Calculated properties

DFT (r2SCAN) run on MnNiSi (Pnma, orthorhombic) finished: largest atomic magnetic moment = 3.15 μB, spontaneous magnetization = 0.99 T, spin polarization ratio at the Fermi energy (absolute value) = 10 %, magnetic energy difference ΔE = E_other − EFM (lowest-energy other order) = 55 meV per magnetic atom; vs experiment: saturation moment per atom = 0.773 μB (300 K, at 20 kOe)
r2SCAN + spin-orbit coupling run on HgBeTe2 (I-42d, tetragonal), conduction-band electrons finished: Seebeck coefficient at 600 K and a carrier concentration of 1e+18 cm⁻³ = -609 μV/K, Seebeck coefficient at 600 K and a carrier concentration of 1e+19 cm⁻³ = -412 μV/K, Seebeck coefficient at 600 K and a carrier concentration of 1e+20 cm⁻³ = -223 μV/K, Seebeck coefficient at 600 K and a carrier concentration of 1e+21 cm⁻³ = -78 μV/K
DFT (r2SCAN) run on Yb3Sn5 (Cmcm) finished: occupation n_5p per Sn atom = 2.6, band center ε_5p − EF of occupied Sn states = -2.81 eV
r2SCAN+rVV10 run on C16H24Mn3N22O10 (P-1, triclinic) finished: Néel temperature = 28 K, magnetic transition temperature (MFA) = 106 K, Weiss constant θ = -91 K